Formula	Symmetry	Case	Theory	Remark	Result	experiment
tetragonal GaBP2	P-4m2, #115	-	PET-OMAD-S (machine-learned potential)	without LO-TO splitting	highest zone-center phonon frequency 663 cm⁻¹	-
monoclinic LuKF4	P2_1/m, #11	-	r2SCAN	-	volume 14 Å³ per atom	-
cubic PtThGe	F-43m, #216	-	HSE06	-	theoretical band gap 0.9 eV	-
monoclinic N2H2S3Cl4	C2, #5	-	r²SCAN+D4	-	density 1.82 g/cm³; energy above competing phases 326 meV/atom	-
trigonal Sn3SiGeC3	P3m1, #156	atomically thin sheet, 2 layers thick	revPBE	doubtful: it includes the strain energy of another functional's geometry	cleavage energy 0.0 J/m²	-
hexagonal Mo3Cs2P3	P-6m2, #187	-	r²SCAN+rVV10, from the Fermi surface	-	mean plasma frequency 1.61 eV	-
Rb2PbCl2F4	I4/mmm	-	r2SCAN	-	density 3.55 g/cm³; energy above competing phases 9 meV/atom; cohesive energy 3.43 eV/atom	-
orthorhombic perovskite MnLaO3	-	u: 10.0, double counting: following, kelvin: 600	PBEsol+DMFT at 600 K with U = 10 eV, paramagnetic	-	paramagnet's gap by DMFT 0.0 eV; paramagnet's largest lasting local moment along one axis by DMFT 3.9 μB; largest instantaneous local moment along one axis by DMFT 4.05 μB	MnLaO3 (perovskite, Pnma): band gap 1.1 eV
CdZnS2	P3m1	-	PBEsol	-	mean electron effective mass 0.14 electron masses	-
trigonal MoAlScO6	P312, #149	-	r²SCAN+U	-	net magnetic moment 0.0 μB per atom	-
Ti6NbN7	R-3m	-	PBE	-	density of states within about 0.4 eV of the Fermi level 0.434 states/eV per atom	-
orthorhombic perovskite MnCaO3	-	-	r²SCAN+U	-	density 4.61 g/cm³; energy above competing phases 12 meV/atom	-
orthorhombic SOF2	Pnma, #62	-	r²SCAN+D4	-	density 2.27 g/cm³; energy above competing phases 6 meV/atom	-
cubic CuW3	Pm-3m, #221	-	r2SCAN	-	resistivity at 300 K 12 μΩ cm	-
Gd3S4	I-43d	-	r2SCAN	-	largest atomic moment 6.98 μB; magnetisation 0.00 T; size of the spin polarisation at Fermi level 0.0 %; lead of parallel spins over the best other order -11 meV per magnetic atom	-
monoclinic FeLiF3	Cc, #9	-	r²SCAN+U	-	formation energy -2.8 eV per atom	-